Calculations on Mn3PSe8 (space group R-3m) (calculated at 300 K) with r2SCAN+rVV10 yield a median vg of heat-carrying phonons along the κ_max direction of 2.1 km/s and a τ_median of heat carriers along the axis of largest κ of 25 ps. Calculations on manganese metasilicate (space group Pbcn) (calculated at 300 K) with r2SCAN+U yield a median phonon group velocity (heat-carrying modes, minimum-κ direction) of 1.5 km/s and a median lifetime of phonons carrying heat along the worst-conducting direction of 1.6 ps.